{"formula": "InSb", "xc": "DFT-r2SCAN", "cell volume [Å³]": 282.1, "number of atoms in the cell": 8, "volume per atom [Å³]": 35.26}
{"formula": "Fe5Li2O8", "sg": "P1, No. 1", "xc": "r2SCAN+U", "cell volume [Å³]": 185.1, "number of atoms in the cell": 15, "volume per atom [Å³]": 12.34}
{"formula": "Ba2Pd12Sn7", "sg": "P-3", "xc": "DFT-r2SCAN", "cell volume (Z = 1) [Å³]": 429.9}
{"formula": "Ba3GeO", "sg": "Pnma", "xc": "DFT-PBEsol", "cell volume [Å³]": 595.9, "number of formula units Z": 4}
{"formula": "Mo3Ta5", "sg": "P4/mmm, No. 123", "xc": "EAM (force field)", "cell volume (Z = 1) [Å³]": 136.3}
{"formula": "CoIrSi4", "sg": "R-3m, No. 166", "xc": "DFT-PBE", "cell volume (hexagonal axes, 18 atoms) [Å³]": 255.5}
{"formula": "InN", "xc": "LAK", "cell volume [Å³]": 64.90, "number of formula units Z": 2, "volume per atom [Å³]": 16.22}
{"formula": "SnGe", "sg": "P63/mmc", "xc": "SevenNet-l3i5 (machine-learned potential)", "cell volume [Å³]": 100.4, "number of formula units Z": 2, "volume per atom [Å³]": 25.09}
{"formula": "CoP2", "sg": "P21/c, No. 14", "xc": "DFT-r2SCAN", "cell volume (Z = 4) [Å³]": 155.2}
{"formula": "GaCuRhMg", "sg": "F-43m, No. 216", "xc": "PET-OMAD-S (machine-learned potential)", "cell volume [Å³]": 219.1, "number of atoms in the cell": 16}
{"formula": "CrB-type ZrSi", "xc": "DFT-r2SCAN", "cell volume [Å³]": 141.0, "number of formula units Z": 4}
{"formula": "AlSrF6", "sg": "Fm-3m, No. 225", "xc": "DFT-PBEsol", "cell volume (Z = 4) [Å³]": 591.8}